PBE run on orthorhombic Ta₃RhB₄ (Pmmm) finished: ρ_calc = 13.06 g/cm³, formation energy with respect to competing phases = 29 meV atom⁻¹, E_coh per atom = 7.59 eV/atom, electronic DOS g(EF) = 0.55 per eV per atom